Simulation summary

crystal & symmetry & method & result \\
\hline
F$_3$MoN & P$\bar{1}$ & r²SCAN+rVV10 shifted to the HSE06 gap & refractive index at long wavelengths 1.94; electronic permittivity 3.76; refractive index at 589 nm 2.00; birefringence at long wavelengths 0.304; birefringence at 589 nm 0.355; Abbe number 19 \\
Sb$_3$Se$_6$Y & P2$_1$/m & r²SCAN+rVV10 shifted to the HSE06 gap & refractive index at long wavelengths 3.42; electronic permittivity 11.7; refractive index at 589 nm 4.09; birefringence at long wavelengths 0.256; birefringence at 589 nm 0.273; onset of direct absorption at 1 per μm 1.47 eV \\